Calculated properties

Compound; Space group; Functional; Result
ordered RuCo₄In₂.₅Ga₀.₅; I4/mmm; PBEsol+DMFT; electronic heat capacity coefficient 67.136 mJ/(mol K²)
IrNiPt; P4mm; DFT-r2SCAN; "E_above_hull 46 meV atom⁻¹; cohesive energy (E_coh) 5.86 eV/atom; D(EF) 0.75 per eV per atom; γ_bare 5.31 mJ/(mol K²); volumetric mass density 18.32 g/cm^3; SOC-corrected formation energy -0.036 eV/atom"